DFT results

formula; symmetry; theory; remark; result
Nb2TiMoO8; Pmmm; DFT (PBEsol); another spin order may be lower; magnetic moment 0.86 μB per formula unit
Ba7Bi3O2; I4/mmm; r²SCAN+rVV10; -; net moment 0.00 μB/formula unit
TcNaO3; No. 62; DFT (PBE); -; magnetic moment 0.00 μB per formula unit
V2LiP2O8; No. 4; DFT (r2SCAN); another spin order may be lower; net moment per formula unit 5.00 μB
MnNiRb2Br6; No. 127; r²SCAN+U+rVV10; -; magnetic moment 0.00 μB/formula unit
TmCo2Ge2; I4/mmm; PBEsol+SOC; other calculations of this phase find no net moment; net magnetic moment per formula unit 1.21 μB
Zn(OH)2·H2O; No. 146; DFT (r2SCAN); -; magnetic moment 0.00 μB per formula unit
Os2RbO6; No. 227; optB88-vdW; -; net moment 0.00 μB/formula unit
defect chalcopyrite CdIn2Te4; I-4; HSEsol; -; magnetic moment 0.00 μB per formula unit
MgF2·4H2O; No. 87; r²SCAN+D3; -; total spin moment per formula unit 0.00 μB
CrSb2; Pnnm; vdW-DF2; in its own antiferromagnetic order; net moment 0.00 μB per formula unit
Sn2FeZr; No. 55; DFT (r2SCAN); -; magnetic moment per formula unit 0.00 μB
L21 AlCu2Mn; -; hybrid DFT (HSE06); -; total spin moment 3.96 μB/formula unit
Ba2SrFe3O9; P-3m1; TM; another spin order may be lower; magnetic moment 10.75 μB/formula unit
TiVS3Se; No. 156; DFT (LDA); -; net moment per formula unit 0.00 μB
NbMnMg30O32; No. 123; r²SCAN+U; the magnetic order is undecided; magnetic moment 2.00 μB/formula unit